Computed values

We ran DFT-PBEsol on a neutral B vacancy (3-fold site) in TiCo2B4 (space group Immm) (35-atom cell, from the pure elements) and found that its E_f is 2.50 eV. When a neutral oxygen vacancy defect in Ti₃Cu₃O (space group Fd-3m) (oxygen-rich environment) is calculated with DFT-r2SCAN, the E_f is 5.93 eV. When a neutral iridium vacancy defect (next to 10 Ir and 2 Nb) in NbIr₈ (space group I4/mmm) (Nb-rich limit, 27-atom supercell) is calculated with DFT-HSE06 (remark: doubtful: it includes the strain energy of another functional's geometry), the E_f is 2.42 eV. We ran r2SCAN+D3(BJ) on a neutral native sulfur interstitial in NbWMoS₆ (space group P3m1) (vs. pure elements, 36 atoms/cell) (remark: doubtful: the cell, or its vacuum, may be too small for this result) and found that its E_f is 2.27 eV. We ran MACE-MPA-0 (machine-learned potential) on a neutral indium vacancy defect (next to 2 S and 2 Se) in CuIn₅S₄Se₄ (space group P-42m) (vs. pure elements, 28 atoms/cell) and found that its E_f is 3.62 eV. When a neutral Cu-on-As antisite in CsCuAs (space group C2/m) (36-atom cell, from the pure elements) is calculated with DFT-r2SCAN, the E_f is 2.23 eV. We ran MACE-MPA-0 (machine-learned potential) on a neutral Cd vacancy (site 2 of 2) in Mg2CdZnO4 (space group Pm) (32-atom cell, from the pure elements) and found that its E_f is 3.67 eV. We ran DFT-r2SCAN on a neutral calcium vacancy defect in Ca₄In₂N (space group I4₁/amd) (in the calcium-rich limit, 8e position at fractional coordinates 0, 0.25, 0.79) and found that its E_f is 2.37 eV. We ran DFT-PBEsol on a neutral oxygen vacancy defect (site 3 of 3) in Ba₂Cu₃O₅ (space group Cmmm) (vs. pure elements, 50 atoms/cell) and found that its E_f is 2.34 eV. We ran WC on neutral sulfur on the lead site (site 1 of 2) in PbSnSSe (space group Cm) (vs. pure elements, 36 atoms/cell) (remark: doubtful: it includes the strain energy of another functional's geometry) and found that its E_f is 2.53 eV. We ran DFT-r2SCAN on a neutral bismuth vacancy defect in PdBi (space group P6₃/mmc) (bismuth-rich environment) and found that its E_f is 1.93 eV. We ran BEEF-vdW on a neutral S vacancy (site 2 of 7) in NbMo3S7Se (space group Cm) (24-atom cell, from the pure elements) (remark: doubtful: it includes the strain energy of another functional's geometry) and found that its E_f is 2.86 eV.